First-principles data

Calculations on CaLa2Se3 (space group P-3m1) with r2SCAN yield a unit cell volume of 166.6 Å³ and a number of formula units Z of 1.
Calculations on Zr3CoBi (space group P21/m) with r2SCAN yield a unit cell volume (Z = 2) of 212.5 Å³.
Calculations on Sc4AlGaN6 (space group C2) with r2SCAN yield a unit cell volume (24 atoms) of 253.6 Å³.
Calculations on Na2H4InO4Cl (space group P4/nmm) with PBEsol yield a unit cell volume of 315.1 Å³, a number of atoms in the cell of 24 and a volume per atom of 13.13 Å³.
With LDA, we obtain for CaLaNS (space group R3m) a unit cell volume (hexagonal axes) of 234.8 Å³, a number of formula units Z of 3 and a volume per atom of 19.57 Å³.
Calculations on Zr4PbC2Se (space group P-6m2) with r2SCAN yield a unit cell volume (Z = 1) of 140.9 Å³.
Calculations on La2Pt6Zn (space group P-3m1) with r2SCAN yield a unit cell volume (9 atoms) of 171.3 Å³ and a volume per atom of 19.03 Å³.
With PBEsol, we obtain for In3GaP4 (space group Cm) a unit cell volume of 383.9 Å³ and a number of formula units Z of 2.
With r2SCAN, we obtain for AgNpSe2 (space group P21/c) a unit cell volume of 391.8 Å³ and a number of formula units Z of 4.
With PBEsol, we obtain for palladium(II) selenide (space group R3m) a unit cell volume (hexagonal axes) of 335.1 Å³ and a number of atoms in the cell of 18.
With LDA, we obtain for Tl2Te (space group C2/c) a unit cell volume of 4010 Å³ and a number of formula units Z of 44.
Calculations on ScCuSb (space group P63mc) with PBEsol yield a unit cell volume of 353.5 Å³, a number of formula units Z of 6 and a volume per atom of 19.64 Å³.
Calculations on MgNiBr4 (space group R-3m) with r²SCAN+U+rVV10 yield a unit cell volume (hexagonal axes, Z = 3) of 450.4 Å³ and a volume per atom of 25.02 Å³.
With LDA, we obtain for ruthenium tetroxide (space group C2/c) a unit cell volume (20 atoms) of 254.8 Å³.
Calculations on L12 TiPd3 (space group Pm-3m) with PET-OMat-S (machine-learned potential) yield a unit cell volume (4 atoms) of 60.35 Å³ and a volume per atom of 15.09 Å³.
Calculations on zircon-type scandium vanadate (space group I41/amd) with HSE06 yield a unit cell volume (24 atoms) of 279.8 Å³.
With r2SCAN, we obtain for Rb5LiO6 (space group Imm2) a unit cell volume of 502.4 Å³, a number of formula units Z of 2 and a volume per atom of 20.93 Å³.
With r²SCAN+U, we obtain for NaFePd2O6 (space group P21/m) a unit cell volume (Z = 2) of 259.6 Å³ and a volume per atom of 12.98 Å³.
Calculations on CaCu (space group Cmcm) with LDA yield a unit cell volume (8 atoms) of 171.2 Å³.
With LDA, we obtain for HfRuCoZn (space group F-43m) a unit cell volume (Z = 4) of 217.7 Å³.
With PBE+D3, we obtain for antifluorite lithium selenide a unit cell volume of 200.9 Å³ and a number of formula units Z of 4.
Calculations on Na2HgO2 (space group I4/mmm) with PBE yield a unit cell volume of 162.4 Å³, a number of formula units Z of 2 and a volume per atom of 16.24 Å³.
Calculations on Ni2GeSi (space group Pmc21) with PBEsol yield a unit cell volume of 99.75 Å³ and a number of formula units Z of 2.
Calculations on LiGaSi2N4 (space group Pmn21) with HSE06 yield a unit cell volume (Z = 2) of 157.6 Å³.
With PBEsol, we obtain for In2NAs (space group R3m) a unit cell volume (hexagonal axes, 12 atoms) of 254.9 Å³ and a volume per atom of 21.24 Å³.
With LDA, we obtain for Mg3Sc2Os (space group P4/mmm) a unit cell volume (Z = 1) of 120.0 Å³.
Calculations on Sr3Ta2O8 (space group I41/a) with r2SCAN yield a unit cell volume (Z = 8) of 1506 Å³.
Calculations on TaNb4N5 (space group I4/m) with PET-MAD-S 1.6 (machine-learned potential) yield a unit cell volume of 217.2 Å³ and a number of atoms in the cell of 20.
With r²SCAN+U+rVV10, we obtain for grattarolaite (Fe3O3(PO4)) a unit cell volume (hexagonal axes, Z = 3) of 380.5 Å³.
Calculations on SrHgO2 (space group R-3m) with PBEsol yield a unit cell volume (hexagonal axes) of 240.9 Å³ and a number of formula units Z of 3.
Calculations on Y6Sc2CN (space group P4/mmm) with SevenNet-0 (machine-learned potential) yield a unit cell volume (Z = 1) of 244.4 Å³.
Calculations on MnCoAl4O8 (space group F-43m) with PET-OMat-S (machine-learned potential) (remark: not the ground state) yield a unit cell volume (56 atoms) of 559.6 Å³.